| compound | space group | case | theory | coherence (tunnelling) conductivity normalised to total κL at 300 K (BTE, MLIP force constants) [%] | 4ph share of the total scattering rate of heat-carrying phonons at 300 K (phonon BTE with an ML potential) [%] | phonon MFP at 50% of cumulative κL at 300 K from the Boltzmann transport equation with an MLIP [nm] |
|---|---|---|---|---|---|---|
| tetragonal neodymium pyrogermanate | P4_12_12, #92 | temperature: 300 | Boltzmann equation in PET-OMat, on a structure that the potential relaxed and DFT didn't | 15 | 8 | 25.3 |